DFT results

With vdW-DF3-opt2, we obtain for Au2CdZn in I4/mmm, No. 139 (remark: doubtful: it includes the strain energy of another functional's geometry) a ΔE relative to P4/mmm of 47.82 meV atom⁻¹.